Calculated properties

When CaAl2HfO6 (P4/mmm) is calculated with revPBE, the unit-cell volume is 102.2 Å³ and the number of formula units Z is 1. When MnFeAl2 (I4/mmm) is calculated with GGA-PBEsol, the unit-cell volume (Z = 4) is 192.5 Å³. When β-Na2S2 (P63/mmc) is calculated with HSE06+D3, the unit-cell volume is 163.6 Å³ and the number of atoms in the cell is 8. When BaSrRhSn (R3m) is calculated with PET-OMat-S (machine-learned potential), the unit-cell volume (hexagonal axes, 12 atoms) is 485.8 Å³. We ran WC on AuCoAs2 (P-3m1) and found that its unit-cell volume is 65.79 Å³ and its number of formula units Z is 1. We ran GGA-PBEsol on Ag4Sn2Se3STe2 (P1) and found that its unit-cell volume is 336.5 Å³ and its number of atoms in the cell is 12. When hexagonal GaP is calculated with MACE-MPA-0 (machine-learned potential), the unit-cell volume (4 atoms) is 83.97 Å³ and the volume per atom is 20.99 Å³. When PtSe2 (P-3m1) is calculated with r²SCAN, the unit-cell volume (Z = 1) is 69.81 Å³. We ran GGA-PBEsol on Fe4Ni3Pt3Cu2 (I4/mmm) and found that its unit-cell volume (24 atoms) is 290.6 Å³. When Ca2YNi4Ga2 (C2/m) is calculated with r²SCAN, the unit-cell volume (18 atoms) is 323.8 Å³. When Rb2HgCl4 (P21/m) is calculated with r2SCAN+rVV10, the unit-cell volume is 447.2 Å³ and the number of atoms in the cell is 14. When Sc8C3O4N (R-3m) is calculated with r²SCAN, the unit-cell volume (hexagonal axes) is 563.0 Å³, the number of atoms in the cell is 48 and the volume per atom is 11.73 Å³. When ZrTiTe4 (P2/m) is calculated with LDA, the unit-cell volume (6 atoms) is 161.8 Å³. When TiMo2Sb (P42/mmc) is calculated with r²SCAN, the unit-cell volume (8 atoms) is 132.7 Å³. When Ca2TiNiO6 (P4/mmm) is calculated with PET-OMat-S (machine-learned potential), the unit-cell volume is 111.3 Å³ and the number of atoms in the cell is 10. We ran r2SCAN+rVV10 on La4GaTeSe2 (P2/m) and found that its unit-cell volume is 243.4 Å³, its number of formula units Z is 1 and its volume per atom is 30.42 Å³. When C15 GdFe2 (Fd-3m) is calculated with optB88-vdW, the unit-cell volume is 381.8 Å³ and the number of atoms in the cell is 24. We ran GGA-PBEsol on AuInO2 (P63/mmc) and found that its unit-cell volume (8 atoms) is 117.3 Å³. When MgPbSe2 (R3m) is calculated with LDA, the unit-cell volume (hexagonal axes, Z = 3) is 365.1 Å³. We ran r2SCAN+U on ZnMoO3 (C2/c) and found that its unit-cell volume is 223.0 Å³, its number of atoms in the cell is 20 and its volume per atom is 11.15 Å³. We ran rigid-ion Morse (force field) on MgSnSiO5 (Amm2) and found that its unit-cell volume (32 atoms) is 363.5 Å³ and its volume per atom is 11.36 Å³. We ran PET-OMAD-S (machine-learned potential) on HfSi3C4 (P3m1) and found that its unit-cell volume is 186.3 Å³, its number of formula units Z is 2 and its volume per atom is 11.64 Å³. When InGa2N2As (P3m1) is calculated with GGA-PBEsol, the unit-cell volume (Z = 1) is 97.45 Å³. We ran optB88-vdW on FeIn4 (Im-3m) and found that its unit-cell volume is 242.6 Å³, its number of formula units Z is 2 and its volume per atom is 24.26 Å³.